formula & symmetry & theory & result \\
\hline
InVTiC & P6$_{3}$mc & PBEsol & volume of the unit cell 110.3 Å³; number of formula units Z 2; volume per atom 13.79 Å³ \\
MoW$_{2}$S$_{4}$Se$_{2}$ & Cm & rev-vdW-DF2 & volume of the unit cell 338.7 Å³; number of atoms in the cell 18 \\